DFT-PBEsol gives Rb2FeBr4 [I4/mmm] (remark: not the ground state) a total spin moment per formula unit of 4.00 μB.
mTASK gives trigonal MoSn$_{3}$Te$_{8}$ [P3m1, #156] (remark: doubtful; another spin order may be lower) a total magnetic moment of 2.3 μB/formula unit.
r²SCAN+U gives trigonal RbPuSnCl$_{6}$ [P312, #149] a total spin moment per formula unit of 5.00 μB.
r²SCAN+U predicts that orthorhombic MnFe$_{2}$O$_{3}$(OH)$_{3}$ [Pmn2$_{1}$, #31] has a magnetic moment per formula unit of 0.00 μB.
r²SCAN+SOC predicts that orthorhombic MnB$_{4}$ [Immm, #71] (remark: other calculations of this phase find no net moment) has a net moment of 0.64 μB per formula unit.
DFT-r2SCAN gives rhombohedral Cr$_{2}$FeCoO$_{6}$ [R3, #146] (remark: another spin order may be lower) a magnetic moment per formula unit of 11.0 μB.
DFT-PBEsol gives MnFePtPd [P4mm] (remark: not the ground state) a magnetic moment of 7.42 μB per formula unit.
DFT-r2SCAN predicts that cubic LuAlO$_{3}$ [Ia$\bar{3}$, #206] has a total magnetic moment of 0.00 μB per formula unit.
r²SCAN+rVV10 gives monoclinic NbMoO$_{5}$Br [P2$_{1}$, #4] a net magnetic moment of 0.00 μB/formula unit.
r²SCAN+U predicts that hexagonal RaSr$_{3}$Mn$_{4}$O$_{12}$ [P$\bar{6}$m2, #187] has a total spin moment of 0.00 μB per formula unit.
r²SCAN+rVV10 gives orthorhombic CsNaAs$_{2}$ [C222$_{1}$, #20] a magnetic moment of 0.00 μB per formula unit.
PBE+U predicts that monoclinic BaGdBr$_{5}$ [C2/c, #15] (remark: another spin order may be lower) has a net magnetic moment per formula unit of 7.0 μB.
DFT-r2SCAN gives trigonal RbZr$_{2}$S$_{3}$ [P$\bar{3}$m1, #164] a magnetic moment of 0.00 μB/formula unit.
DFT (LDA) predicts that hexagonal ReSeTe [P$\bar{6}$m2, #187] has a total spin moment per formula unit of 0.20 μB.
r²SCAN+U predicts that tetragonal BaSr$_{3}$Fe$_{2}$Ti$_{2}$O$_{12}$ [P4/mmm, #123] (remark: the magnetic order is undecided) has a net moment per formula unit of 8.01 μB.
DFT-r2SCAN predicts that D03 Mn$_{3}$Si has a total spin moment of 6.89 μB/formula unit.
DFT-r2SCAN gives monoclinic Bi$_{2}$CdS$_{3}$Cl$_{2}$ [C2/m, #12] a magnetic moment of 0.00 μB/formula unit.
HSEsol gives Co3NiAl4 [Im-3m] (remark: another spin order may be lower) a magnetic moment per formula unit of 2.88 μB.
DFT-r2SCAN gives Eu2Mo3O10(SeO3)2·H2O [P21/m] a net magnetic moment per formula unit of 12.00 μB.
DFT-HSE06 predicts that rhombohedral Cs$_{2}$IBr [R$\bar{3}$m, #166] has a net moment per formula unit of 0.00 μB.
r²SCAN+rVV10 gives double perovskite Cs$_{2}$BiCuCl$_{6}$ a total spin moment per formula unit of 0.00 μB.
r²SCAN+rVV10 gives AgAuI2 [P-42m] a magnetic moment of 0.00 μB/formula unit.
DFT-r2SCAN gives tetragonal In$_{2}$GeTe [I$\bar{4}$2d, #122] a magnetic moment of 0.00 μB per formula unit.
DFT-r2SCAN gives Zr3Co2 [C2/m] (remark: the magnetic order is undecided) a magnetic moment per formula unit of 0.46 μB.